Calculated properties

PBEsol predicts that RuAgBi2O6 in R3 has a vt (polycrystal) of 1.578 km s⁻¹ and a ΘD (elastic) of 220.8 K.
PBEsol gives Fe5CoNi4 in P4/mmm a vt (polycrystal) of 3.300 km s⁻¹ and a ΘD (elastic) of 497.0 K.
r2SCAN predicts that Gd3Co2Zn in P4/mmm (lattice fixed to that of Lu3Co2Zn) has a vt (polycrystal) of 2.130 km s⁻¹ and a ΘD (elastic) of 267.1 K.
PET-OMAD-S (machine-learned potential) gives In4Bi3P in P-43m a vt (polycrystal) of 1.426 km s⁻¹ and a ΘD (elastic) of 146.8 K.
LDA predicts that SrPtH4 in Immm has a vt (polycrystal) of 1.816 km s⁻¹ and a ΘD (elastic) of 268.7 K.
MACE-MPA-0 (machine-learned potential) predicts that ScGa2Zr3N6 in C2/m has a vt (polycrystal) of 4.034 km s⁻¹ and a ΘD (elastic) of 592.5 K.
PBEsol gives Mn2Co3Si in P63/mmc a vt (polycrystal) of 3.125 km s⁻¹ and a ΘD (elastic) of 463.1 K.
PET-OMat-S (machine-learned potential) gives Sc2SbAsSe6 in Pm a vt (polycrystal) of 1.675 km s⁻¹ and a ΘD (elastic) of 187.2 K.